Y2ScSi2 (space group P4/mbm, No. 127) was studied in r2SCAN (remark: metallic, and in good metals electrons carry most of the heat), where its K/μ equals 1.31, its longitudinal sound velocity equals 6.48 km/s, its transverse acoustic velocity equals 3.99 km/s, its mean sound velocity vm equals 4.40 km/s, its characteristic Debye temperature Θ equals 465 K and its κL,min equals 1.0 W/(m K).

K6Na14ZnTl18 (space group Pm-3) was studied in r2SCAN, where its K/μ equals 1.34, its longitudinal sound velocity equals 2.51 km/s, its transverse acoustic velocity equals 1.54 km/s, its mean sound velocity vm equals 1.70 km/s, its characteristic Debye temperature Θ equals 162 K and its κL,min equals 0.32 W/(m K).

Within r2SCAN, Pd2Pt9Ag (space group P4/mmm) (remark: metallic, and in good metals electrons carry most of the heat) is found to have a K/μ of 3.71, a longitudinal sound velocity of 4.16 km/s, a transverse acoustic velocity of 1.85 km/s, a mean sound velocity vm of 2.09 km/s, a characteristic Debye temperature Θ of 251 K and a κL,min of 0.71 W/(m K).

Within r2SCAN, Ho2O2(CN2) (space group P-3m1, No. 164) is found to have a K/μ of 4.79, a longitudinal sound velocity of 5.01 km/s, a transverse acoustic velocity of 2.02 km/s, a mean sound velocity vm of 2.29 km/s, a characteristic Debye temperature Θ of 286 K and a κL,min of 0.88 W/(m K).

HfZr2Ti (space group I-4m2, No. 119) was studied in r2SCAN (remark: metallic, and in good metals electrons carry most of the heat), where its K/μ equals 2.81, its longitudinal sound velocity equals 4.15 km/s, its transverse acoustic velocity equals 2.04 km/s, its mean sound velocity vm equals 2.29 km/s, its characteristic Debye temperature Θ equals 245 K and its κL,min equals 0.59 W/(m K).

LaScGe3 (space group P63/mmc, No. 194) was studied in r2SCAN (remark: metallic, and in good metals electrons carry most of the heat), where its K/μ equals 1.66, its longitudinal sound velocity equals 4.92 km/s, its transverse acoustic velocity equals 2.84 km/s, its mean sound velocity vm equals 3.16 km/s, its characteristic Debye temperature Θ equals 334 K and its κL,min equals 0.75 W/(m K).

Within r2SCAN, HfCoAs (space group Pnma, No. 62) (remark: metallic, and in good metals electrons carry most of the heat) is found to have a K/μ of 1.92, a longitudinal sound velocity of 5.27 km/s, a transverse acoustic velocity of 2.92 km/s, a mean sound velocity vm of 3.25 km/s, a characteristic Debye temperature Θ of 396 K and a κL,min of 1.0 W/(m K).

Mg2Cu2Ga (space group Immm, No. 71) was studied in r2SCAN (remark: metallic, and in good metals electrons carry most of the heat), where its K/μ equals 2.01, its longitudinal sound velocity equals 5.13 km/s, its transverse acoustic velocity equals 2.80 km/s, its mean sound velocity vm equals 3.13 km/s, its characteristic Debye temperature Θ equals 369 K and its κL,min equals 0.94 W/(m K).

Within r2SCAN+rVV10, NiCoS4 (space group P2/m, No. 10) (remark: metallic, and in good metals electrons carry most of the heat) is found to have a K/μ of 2.03, a longitudinal sound velocity of 5.12 km/s, a transverse acoustic velocity of 2.79 km/s, a mean sound velocity vm of 3.11 km/s, a characteristic Debye temperature Θ of 375 K and a κL,min of 0.97 W/(m K).

ZrAgAu6 (space group C2/m, No. 12) was studied in r2SCAN (remark: metallic, and in good metals electrons carry most of the heat), where its K/μ equals 4.44, its longitudinal sound velocity equals 3.44 km/s, its transverse acoustic velocity equals 1.43 km/s, its mean sound velocity vm equals 1.62 km/s, its characteristic Debye temperature Θ equals 184 K and its κL,min equals 0.51 W/(m K).

Within r2SCAN, MgPt2In4 (space group R-3m, No. 166) (remark: metallic, and in good metals electrons carry most of the heat) is found to have a K/μ of 3.03, a longitudinal sound velocity of 3.35 km/s, a transverse acoustic velocity of 1.61 km/s, a mean sound velocity vm of 1.81 km/s, a characteristic Debye temperature Θ of 189 K and a κL,min of 0.45 W/(m K).

WPd6Au (space group P4/mmm, No. 123) was studied in r2SCAN (remark: metallic, and in good metals electrons carry most of the heat), where its K/μ equals 2.56, its longitudinal sound velocity equals 4.67 km/s, its transverse acoustic velocity equals 2.37 km/s, its mean sound velocity vm equals 2.65 km/s, its characteristic Debye temperature Θ equals 319 K and its κL,min equals 0.85 W/(m K).